At the r2SCAN, from the optical spectrum level, Nb2CrB2 (space group P4/mbm) shows a free-carrier plasma frequency ωp of 2.93 eV.
According to r2SCAN, BiMg2RhO6 (space group R3) has a static dielectric constant of 17.9.